First-principles data

| Compound | Space group | Theory | Result |
|---|---|---|---|
| cesium vanadium trichloride | P63/mmc | r²SCAN+U+rVV10 | effective mass of conduction electrons within the a–b plane 6.2 m_e; electron effective mass along the c axis 3.9 m_e |
| NaLiMoO4 | Cmcm | r2SCAN meta-GGA | me*[100] 6.4 m_e; electron effective mass along the c axis 8.3 m_e; electron effective mass along b 10 m_e |
| orthorhombic NH4H2PO4 | - | r²SCAN+rVV10 | electron effective mass along the c axis 0.55 m_e; me*[100] 0.55 m_e; electron effective mass along b 0.57 m_e |
| PbMgMnBr6 | P-31c | r²SCAN+U+rVV10 | effective mass of conduction electrons within the a–b plane 1.1 m_e; electron effective mass along the c axis 0.59 m_e |
| selenium | P212121 | r²SCAN+rVV10 | me*[100] 0.77 m_e; electron effective mass along b 1.9 m_e; electron effective mass along the c axis 2.4 m_e |
| CrSnVO6 | P42nm | r²SCAN+U | effective mass of conduction electrons within the a–b plane 4.0 m_e; electron effective mass along the c axis 1.9 m_e |
| Ca3NiCl8 | R-3m | r²SCAN+U+rVV10 | effective mass of conduction electrons within the a–b plane 6.1 m_e; electron effective mass along the c axis 7.0 m_e |
| SrSn2Te3 | P-3m1 | r²SCAN+rVV10 | effective mass of conduction electrons within the a–b plane 0.19 m_e; electron effective mass along the c axis 0.93 m_e |
| Ba2InO3I | P4/nmm | r²SCAN+rVV10 | effective mass of conduction electrons within the a–b plane 0.32 m_e; electron effective mass along the c axis 0.64 m_e |
| Ba2Mg2GeSi | P-6m2 | r2SCAN meta-GGA | effective mass of conduction electrons within the a–b plane 0.18 m_e; electron effective mass along the c axis 0.92 m_e |
| Ba6Ni7F26 | Immm | r²SCAN+U | me*[100] 3.4 m_e |
| Li2GeWO6 | R3 | r2SCAN meta-GGA | effective mass of conduction electrons within the a–b plane 0.77 m_e; electron effective mass along the c axis 9.4 m_e |
| Rb3Hg2F7 | I4/mmm | r2SCAN meta-GGA | effective mass of conduction electrons within the a–b plane 0.49 m_e; electron effective mass along the c axis 0.76 m_e |
| Cu2CoF6 | C2/m | r²SCAN+U | me* (18° from c*) 11 m_e; electron effective mass along b 12 m_e |
| Rb2CaThO4 | P2/m | r2SCAN meta-GGA | electron mass 3° off the [101] direction 0.54 m_e; electron effective mass along b 0.57 m_e; electron mass 3° off the [10−1] direction 1.3 m_e |
| actinium bromide | P63/m | r²SCAN+rVV10 | effective mass of conduction electrons within the a–b plane 0.74 m_e; electron effective mass along the c axis 0.84 m_e |
| KNa4CuO2S | P4/mmm | r2SCAN meta-GGA | effective mass of conduction electrons within the a–b plane 1.2 m_e; electron effective mass along the c axis 0.51 m_e |
| Cd2Pd3O8 | R-3m | r2SCAN meta-GGA | effective mass of conduction electrons within the a–b plane 1.2 m_e; electron effective mass along the c axis 1.4 m_e |
| Pm2P3N7 | C2/c | r2SCAN meta-GGA | electron effective mass along b 0.70 m_e; electron mass 5° off the [10−1] direction 1.2 m_e; electron mass 5° off the [101] direction 2.3 m_e |
| Ni(H2PO4)2·2H2O | P21/c | r²SCAN+U+rVV10 | electron effective mass along b 45 m_e |
| Li2CeSmSe4 | P2/m | r2SCAN meta-GGA | electron mass 10° off the [10−1] direction 0.54 m_e; electron effective mass along b 0.60 m_e; electron mass 13° off the [101] direction 0.63 m_e |
| C14H14O2S2 | P-1 | r²SCAN+rVV10 | electron mass 4° off the [101] direction 3.8 m_e; electron mass 19° off the [1−1−1] direction 10 m_e; electron mass 29° off the [110] direction 19 m_e |
| RbPaVO5 | C2/c | r2SCAN meta-GGA | electron effective mass along b 2.5 m_e; conduction-band effective mass 13° off the bc-plane normal 2.9 m_e; electron effective mass in a direction tilted 13 degrees from the c axis 7.3 m_e |
| RaBe2N2 | I4/mcm | r2SCAN meta-GGA | effective mass of conduction electrons within the a–b plane 0.39 m_e; electron effective mass along the c axis 0.25 m_e |
| SrGeOS2 | P212121 | r2SCAN meta-GGA | electron effective mass along b 0.44 m_e; electron effective mass along the c axis 0.45 m_e; me*[100] 0.55 m_e |
| Sr2HoOsO6 | C2/m | r2SCAN meta-GGA | electron effective mass m* parallel to the reciprocal axis a* 0.59 m_e; electron effective mass along the c axis 1.1 m_e; electron effective mass along b 1.1 m_e |
| Ta2Sb2S7 | Imm2 | r²SCAN+rVV10 | electron effective mass along b 0.47 m_e; electron effective mass along the c axis 0.55 m_e; me*[100] 1.4 m_e |
| Cu2SnCl6 | R3 | r²SCAN+rVV10 | effective mass of conduction electrons within the a–b plane 0.46 m_e; electron effective mass along the c axis 1.1 m_e |
| MnTi2NbO8 | Cmmm | r²SCAN+U | electron effective mass along b 9.4 m_e; me*[100] 11 m_e; electron effective mass along the c axis 18 m_e |
| copper(III) oxide | Fdd2 | r2SCAN meta-GGA | electron effective mass along the c axis 1.0 m_e; me*[100] 1.1 m_e; electron effective mass along b 2.4 m_e |
| Rb4FeSbCl12 | P4/mmm | r²SCAN+U+rVV10 | effective mass of conduction electrons within the a–b plane 1.1 m_e; electron effective mass along the c axis 2.1 m_e |
| Tl(H2)(SH) | Pmc21 | r²SCAN+rVV10 | me*[100] 0.45 m_e; electron effective mass along the c axis 0.46 m_e; electron effective mass along b 0.76 m_e |